{"compound": "AlAu3Pt5", "space_group": "C2/m, no. 12", "method": "r2SCAN", "unit-cell volume [Å³]": 570.2, "number of formula units Z": 4}
{"compound": "InAuHf", "space_group": "P4/nmm, no. 129", "method": "PET-MAD-S 1.6 (machine-learned potential)", "volume of the unit cell (6 atoms) [Å³]": 126.9, "volume per atom [Å³]": 21.15}